Calculated properties

We ran PBE on HfRuTe (F-43m) (no spin) and found that its calculated density is 10.82 g/cc, its cohesion energy is 5.79 eV/atom and its D(E_F) is 0.01 per eV per atom.
We ran r2SCAN+U on Li4FeO5 (I4/m, no. 87) and found that its calculated density is 3.29 g/cc, its decomposition energy (negative if stable) is 113 meV atom⁻¹ and its D(E_F) is 0.27 per eV per atom.